Computed values

We ran DFT (PBEsol) on calcium tantalum hafnium oxide (Ca2TaHfO6) [No. 146] and found that its volume per atom is 12.6 Å3/atom.
When Be on GaAs(110) is calculated with DFT (r2SCAN), the interfacial energy is 1.73 J/m².